r2SCAN meta-GGA run on tetragonal CaCo2Ga2B (P4/mmm) finished: total magnetic moment per atom = 0.00 μB per atom